Computed values

Ag2In2TeSe3 (space group C2)
functional: HISS+SOC
volume of the conventional unit cell: 467.8 Å³
number of formula units Z: 2

Au3Ag4Cu2Bi3 (space group P3m1)
functional: hybrid DFT (HSE06)
volume of the conventional unit cell: 249.7 Å³
number of atoms in the cell: 12